Computed values

Crystal & Space group & Functional & λ \\
\hline
InTi₃N₂ & No. 194 & linear response in r2SCAN & 0.66 \\
Pd₆PH₂ & No. 17 & linear response in r2SCAN & 0.33 \\
ζ-Ti₄N₃ & - & linear response in r2SCAN & 0.50 \\